Task: estimate the r2SCAN+SOC result for ZrTiC2 (R-3m).
Answer: cell volume V (hexagonal axes) 139.4 Å³, number of atoms in the cell 12 and volume per atom 11.62 Å³

Task: estimate the GGA-PBEsol result for CSi7 (C2/m).
Answer: cell volume V 296.4 Å³ and number of formula units Z 2

Task: estimate the GGA-PBEsol result for AlBr5Cs2FNa (I4mm).
Answer: cell volume V 580.3 Å³, number of formula units Z 2 and volume per atom 29.02 Å³

Q: What does GGA-PBEsol give for barium silver telluride (BaAg2Te2) (I4/mmm)?
A: The cell volume V (10 atoms) is 278.0 Å³ and the volume per atom is 27.80 Å³.

Task: estimate the SevenNet-0 (machine-learned potential) result for barium strontium titanium oxide (Ba2SrTi3O9) (Amm2).
Answer: cell volume V 394.7 Å³ and number of atoms in the cell 30

Task: estimate the r²SCAN result for the Mg-Ni-In compound MgNi6In5 (C2/m).
Answer: cell volume V 357.2 Å³ and number of formula units Z 2

Q: What does vdW-DF2 give for lithium vanadium oxide (Li5VO5) (C2/m)?
A: The cell volume V (Z = 2) is 203.8 Å³ and the volume per atom is 9.266 Å³.

Task: estimate the r²SCAN result for MgO5Si2 (Ccc2).
Answer: cell volume V (160 atoms) 2306 Å³